## UHfSe4 in C2/m
r²SCAN+rVV10 results
exfoliation energy per unit area: 17.2 meV/Å^2
energy cost per atom of exfoliating a layer: 77 meV/atom
monolayer DOS at EF: 0.39 per eV per atom
Φ_monolayer: 5.22 eV

## CoPtS₄ in C2/m
r²SCAN+rVV10 results
exfoliation energy per unit area: 45.8 meV/Å^2
energy cost per atom of exfoliating a layer: 157 meV/atom
E_exf (lower-energy stacking): 46.7 meV/Å^2
monolayer DOS at EF: 0.78 per eV per atom